First-principles data

## tetragonal BeHgSe₂ (I4̄2d)
MPB, on r2SCAN with the gap of HSE06 results
least pitch of two waveguides at 1310 nm: 1141 nm